When Li2ZnGeS4 (β, monoclinic, Pc) is measured, the band gap is 3.49 eV. At the vdW-DF-cx level, tetragonal Li2ZnGeS4 (space group #121) shows a calculated energy band gap of 1.98 eV.

At the HSE06 level, trigonal Cs2DyErSe4 (space group #164) (remark: 4f levels left out) shows a calculated energy band gap of 2.63 eV.

Measurements on Bi4Ge3O12 (I-43d) find a band gap of 4.1 eV (eulytite, 298 K, approximate). According to HSE06, cubic bismuth germanate (Bi4Ge3O12) (space group #220) has a calculated energy band gap of 4.97 eV.

At the HSE06 level, KAg2PO4 (space group I-42m) shows a calculated energy band gap of 2.44 eV.